Calculated properties

HSE06+SOC run on monoclinic Cu2SeSnTe3Zn in Cm, mobile holes (h⁺) finished: absolute Seebeck coefficient S(T = 300 K) at doping level N = 1e+18 cm⁻³ = 389 μV/K, absolute Seebeck coefficient S(T = 300 K) at doping level N = 1e+19 cm⁻³ = 207 μV/K, absolute Seebeck coefficient S(T = 300 K) at doping level N = 1e+20 cm⁻³ = 84 μV/K, absolute Seebeck coefficient S(T = 300 K) at doping level N = 1e+21 cm⁻³ = 33 μV/K